| formula | symmetry | theory | remark | top optical phonon [cm-1] |
|---|---|---|---|---|
| LuWO4 (lutetium tungsten oxide) | #13 | r²SCAN+U | without LO-TO splitting | 822 |